AgCuIn [I4mm]
functional: PET-OMAD-S (machine-learned potential)
unit cell volume (6 atoms): 98.74 Å³

PbSiGe₂ [C2/m]
functional: PET-OMAD-S (machine-learned potential)
unit-cell volume: 415.3 Å³
number of atoms in the cell: 16

Sn₂Hg₂Se₃Te [Pmmm]
functional: PBE
unit-cell volume: 218.3 Å³
number of formula units Z: 1

Eu₃MgPt₄ [P4/mmm]
functional: PET-OMat-S (machine-learned potential)
unit cell volume: 171.2 Å³
number of atoms in the cell: 8

Sr₂AuGa₃ [P-6m2]
functional: MS-PBEl
cell volume (Z = 1): 158.1 Å³

NiNb₇V₇AsO₃₂ [P1]
functional: r²SCAN+U
volume of the unit cell: 513.6 Å³
number of atoms in the cell: 48

CsLa₂Br₅ [I4/mcm]
functional: r²SCAN+rVV10
unit cell volume (Z = 4): 1052 Å³
volume per atom: 32.88 Å³

Sn₃O₅Te [P-1]
functional: r²SCAN+rVV10
unit-cell volume: 1146 Å³
number of atoms in the cell: 72

Na2ScInCl6 [R3]
functional: r²SCAN+SOC
volume of the unit cell (hexagonal axes): 811.2 Å³
number of atoms in the cell: 30

KTlGeCl₆ [F-43m]
functional: r2SCAN
conventional cell volume (Z = 4): 942.9 Å³
volume per atom: 26.19 Å³

hafnon (hafnium(IV) silicate)
functional: r2SCAN
unit cell volume (Z = 4): 256.4 Å³

Zn₁₆PoS₁₅ [I-43m]
functional: r2SCAN
volume of the conventional unit cell: 1292 Å³
number of atoms in the cell: 64

Co₄Pd₄Ni [I4/mmm]
functional: EAM (force field)
unit-cell volume (Z = 2): 233.4 Å³

Mg₃ZnO₄ [R-3m]
functional: PBEsol
volume of the unit cell (hexagonal axes): 452.9 Å³
number of formula units Z: 6

Hg₂SSe [P-4m2]
functional: MACE-MPA-0 (machine-learned potential)
unit cell volume: 116.3 Å³
number of formula units Z: 1

ordered In₀.₂₅Ga₀.₅Al₀.₂₅Sb₀.₇₅As₀.₂₅ [P1]
functional: PBEsol
cell volume (8 atoms): 227.6 Å³

molybdenum(VI) sulfide (MoS₃) [Imma]
functional: r2SCAN
cell volume: 309.0 Å³
number of atoms in the cell: 16
volume per atom: 19.31 Å³

Be3ZnSe4 [P-43m]
functional: PET-OMAD-S (machine-learned potential)
volume of the unit cell: 145.6 Å³
number of formula units Z: 1

ZrMoP [P-62m]
functional: PBE
unit cell volume: 144.4 Å³
number of formula units Z: 3

chromium diselenide (CrSe₂) [P-3m1]
functional: r²SCAN+rVV10
volume of the conventional unit cell (3 atoms): 60.90 Å³

copper(I) gallium oxide (CuGaO₂) [P4mm]
functional: PBE+D3(BJ)
unit cell volume: 49.29 Å³
number of formula units Z: 1
volume per atom: 12.32 Å³

BaMn₃O₆ [C2/m]
functional: r2SCAN
cell volume: 459.6 Å³
number of formula units Z: 4

β-Ga2O3 [C2/m]
functional: MACE-MPA-0 (machine-learned potential)
unit cell volume: 218.6 Å³
number of formula units Z: 4

CoPd5 [P-62m]
functional: SevenNet-0 (machine-learned potential)
unit cell volume: 89.15 Å³
number of atoms in the cell: 6

Ag₄Au₂In [Cm]
functional: r2SCAN
volume of the unit cell: 251.1 Å³
number of formula units Z: 2

chalcopyrite CuBS₂
functional: r2SCAN
cell volume (Z = 4): 225.4 Å³

RaAgF6 [R-3m]
functional: r2SCAN
unit cell volume (hexagonal axes, 24 atoms): 374.6 Å³
volume per atom: 15.61 Å³

Mo2S3Se [P21/m]
functional: rev-vdW-DF2
cell volume: 222.6 Å³
number of formula units Z: 2

CrGaV₂O₈ [C2/m]
functional: HSE06
cell volume: 277.0 Å³
number of formula units Z: 2
volume per atom: 11.54 Å³

Cr3Ge [Pm-3m]
functional: HSE06
unit-cell volume: 47.71 Å³
number of atoms in the cell: 4

Ta₃Pd [Pm-3n]
functional: TM
volume of the conventional unit cell: 136.8 Å³
number of formula units Z: 2

La₂NiZnSi₂ [Pmm2]
functional: PBEsol
remark: doubtful: it relaxed to a cell whose proportions differ from the given one's by over 8%
cell volume V: 124.9 Å³
number of atoms in the cell: 6
volume per atom: 20.82 Å³